First-principles data

Crystal & Symmetry & Case & experiment & Theory & Remark & Electronic heat capacity coefficient γ [mJ/(mol K²)] \\
\hline
bcc Mo & - & - & Sommerfeld coefficient 1.75 mJ/(mol K²) (enriched isotope Mo-96, ac calorimetry) & PBEsol+DMFT & - & 1.517 \\
hexagonal NbAg₂ & P6/mmm & pressurized to 12 GPa & - & PBEsol+DMFT & - & 2.157 \\
monoclinic Mn₃Fe₆CoNi₅ & Cm & - & - & PBEsol+DMFT & - & 147.77 \\
RhCo4 & R-3m & (10-11) surface, 4.4 Å film & - & PBEsol+DMFT & - & 141.00 \\
orthorhombic BaCaRu₂O₆ & Pmn2₁ & - & - & PBEsol+DMFT & - & 68.89 \\
cubic HfNi₄Hg & F4̄3m & - & - & PBEsol+DMFT & - & 13.458 \\
tetragonal HoCrO₄ & I4₁/amd & - & - & PBEsol+DMFT & - & 43.434 \\
tetragonal ordered RuIn₀.₂Al₀.₈ & P4/mmm & lattice fixed to that of Fe₅InAl₄ & - & PBEsol+DMFT & - & 4.084 \\
hexagonal Ti₂InC & P6₃/mmc & - & - & PBEsol+DMFT & - & 3.084 \\
tetragonal Ti₅NbCo₄ & P4/mmm & - & - & PBEsol+DMFT & - & 46.98 \\
orthorhombic PdCuSbSeS & Cmc2₁ & - & - & PBEsol+DMFT & - & 6.940 \\
rhombohedral Ag₄Co₃IrTe₈ & R3̄m & - & - & PBEsol+DMFT & - & 16.51 \\
monoclinic Hf₂NiAs & P2₁/m & - & - & PBEsol+DMFT & - & 6.556 \\
tetragonal Ca₂NiIn & P4/mmm & - & - & PBEsol+DMFT & - & 6.660 \\
trigonal TiVMo₂Se₄Te₄ & P3m1 & (1+1) SL & - & PBEsol+DMFT & - & 22.09 \\
hexagonal CoAl₆Ge₂ & P6̄ & -1.5% [112̄0] uniaxial strain & - & PBEsol+DMFT & - & 6.390 \\
orthorhombic TiVW₂N₂ & Imm2 & - & - & PBEsol+DMFT & - & 9.036 \\
tetragonal Sr₂HfNiO₆ & P4/mmm & under biaxial strain of -1.5% in the (110) plane & - & PBEsol+DMFT & - & 3.96 \\
rhombohedral VW₄ & R3̄m & - & - & PBEsol+DMFT & - & 5.290 \\
orthorhombic Cr₄N & Cmmm & - & - & PBEsol+DMFT & - & 20.600 \\
A15 Mo₃Ir & - & - & - & PBEsol+DMFT & - & 11.768 \\
tetragonal HfNiGe & P4/nmm & - & - & PBEsol+DMFT & - & 4.062 \\
B2 RuAl & Pm-3m & - & - & PBEsol+DMFT & - & 4.690 \\
tetragonal Sc₂PdSb₃ & P4̄m2 & - & - & PBEsol+DMFT & - & 7.878 \\
orthorhombic Zr₃NiO & Cmcm & - & - & PBEsol+DMFT & - & 8.485 \\
cubic Ti₃InN & Pm3̄m & - & - & PBEsol+DMFT & - & 14.820 \\
FeRhS4 & P21/c & - & - & PBEsol+DMFT & doubtful: differences from other cells or methods may come from unequal k-meshes, smearings or other settings & 15.540 \\
Ti3VAl2N2 & P3m1 & - & - & PBEsol+DMFT & - & 13.968 \\
LuMoFe & Imma & - & - & PBEsol+DMFT & - & 16.350 \\
TiCu2 & P63/mmc & (10-10) surface, 4.2 Å film & - & PBEsol+DMFT & - & 17.664 \\
tetragonal CoNi₂Ga & P4/mmm & under biaxial strain of -3% in the (001) plane & - & PBEsol+DMFT & - & 40.16 \\
rhombohedral Zr₂Ru₃Si & R3̄m & - & - & PBEsol+DMFT & - & 14.508 \\